Within DFT (PBEsol), BaRhBiO6 [P312] is found to have a unit cell volume of 145.6 Å³ and a number of atoms in the cell of 9.

Within EAM (force field), Fe5Co3NiPd [Cm] is found to have a unit cell volume of 235.1 Å³ and a number of atoms in the cell of 20.

SrZnGe2O6 [R-3] was studied in rigid-ion Morse (force field), where its conventional cell volume (hexagonal axes) equals 404.5 Å³ and its number of atoms in the cell equals 30.

Within DFT (r2SCAN), KZr2O2N [P63/mmc] is found to have a unit cell volume (Z = 2) of 165.2 Å³.

AlCNi3 [Pm-3m] was studied in DFT (PBE), where its unit cell volume (5 atoms) equals 53.66 Å³ and its volume per atom equals 10.73 Å³.

Co2TaSi2 [Fmmm] was studied in DFT (PBEsol), where its volume of the conventional unit cell (Z = 4) equals 247.9 Å³.

Within r²SCAN+rVV10, AgTi2TaS6 [P3m1] is found to have a volume of the unit cell (Z = 1) of 190.2 Å³.

NiAs-type ScTe [P63/mmc] was studied in DFT (PBEsol), where its unit cell volume (4 atoms) equals 98.43 Å³.

Pu2C3-type Y2C3 was studied in DFT (r2SCAN), where its volume of the unit cell equals 560.1 Å³ and its number of formula units Z equals 8.

Ga2TeSe [P3m1] was studied in PBEsol+D3, where its cell volume V (8 atoms) equals 215.3 Å³.

NaBiPb2O6 [P4mm] was studied in BLYP, where its unit cell volume (10 atoms) equals 178.5 Å³.

Cd2MgSeTe2 [P3m1] was studied in DFT (r2SCAN), where its unit cell volume (6 atoms) equals 194.5 Å³.

Within hybrid DFT (HSE06), Ti7Sn16TeO48 [Cmmm] is found to have a unit cell volume of 1672 Å³, a number of formula units Z of 2 and a volume per atom of 11.61 Å³.

cubic PbHfO3 [Pm-3m] was studied in DFT (LDA), where its conventional cell volume (5 atoms) equals 68.11 Å³.

Tl12Ti5O16 [I23] was studied in DFT (r2SCAN), where its conventional cell volume (Z = 2) equals 1571 Å³.

Within r²SCAN0, OsO4 [C2/c] is found to have a volume of the unit cell of 324.8 Å³ and a number of atoms in the cell of 20.